Calculations on a platinum dopant on a silicon site in a-O63.64La18.18Si18.18 (mean over sites) with HSE06 (remark: this method failed its lab check; a learned potential made the glass) yield an effective correlation energy U for charge state 0 of 0.72 eV, an effective correlation energy U for charge state -1 of 0.52 eV, an effective correlation energy U for charge state -2 of 1.70 eV and an effective correlation energy U for charge state -3 of -0.62 eV.